| formula | space group | system | theory | remark | net spin moment [μB/atom] |
|---|---|---|---|---|---|
| HfCd7Sb16 | No. 23 | - | r2SCAN+rVV10 | - | 0.00 |
| Cs3SbO | No. 115 | - | r²SCAN | - | 0.00 |
| Ra2SrReO6 | R-3 | - | r²SCAN | - | 0.10 |
| Ag2Ir2O5 | No. 25 | - | r²SCAN | - | 0.00 |
| Sr2NiPd3 | No. 166 | - | r²SCAN | - | 0.00 |
| SrBi2O4 | No. 5 | - | optB86b-vdW | - | 0.00 |
| Y2CrN | No. 166 | +1.5% biaxial strain parallel to (0001) | r²SCAN | - | 0.76 |
| LiAlTe2 (lithium aluminum ditelluride) | No. 122 | - | HSE06+D3 | - | 0.00 |
| Nb5V5Si6 | Pm | - | r²SCAN | - | 0.08 |
| Y6IrBr10 | No. 2 | - | r2SCAN+rVV10 | - | 0.06 |
| stannite CuMn2InSe4 | - | uniaxially strained by +1% along [110] | GGA-PBEsol | - | 0.00 |
| Sc3Sb | Pmmn | - | r²SCAN | - | 0.00 |
| Li5Pt2Ge4 | P-3m1 | - | r²SCAN | - | 0.00 |
| Tl2CuICl3 | No. 71 | - | r2SCAN+rVV10 | - | 0.00 |
| Be2(BO3)F | R32 | - | r²SCAN | - | 0.00 |
| NaLaScTaO6 | No. 7 | - | r²SCAN | - | 0.00 |
| Rb3AgPd2F9 | P-3m1 | - | r²SCAN | - | 0.00 |
| Hf2N (dihafnium nitride) | No. 136 | - | GGA-PBEsol | - | 0.00 |
| ScGe3N5 | P63/mmc | - | r²SCAN | - | 0.00 |
| Sr2FeNbO6 (strontium iron niobate) | No. 12 | - | HSE | not the ground state | 0.50 |
| SrFe2Si2 | No. 70 | - | r²SCAN | - | 0.00 |
| Zn3Mn2Ta4O16 | No. 1 | - | r2SCAN+U | - | 0.00 |
| Ba2Cu2CrF12 | No. 2 | - | r2SCAN+U | - | 0.00 |
| C14H12CuN4O4 | No. 14 | - | r2SCAN+rVV10 | - | 0.03 |